Simulation summary

At the DFT-r2SCAN level, Ba8SrPt4 (C2/m) shows a nearest neighbours (Ba–Pt) of 3.13 Å and a nearest neighbours (Sr–Sr) of 4.60 Å.

According to r2SCAN with HSE06 band edges, a N(O) center in wolframite InTaO4 (No. 13) (site 4g at 0.29 0.4 0.06) has an emission width at 300 K (electron capture at charge 0) of 0.65 eV.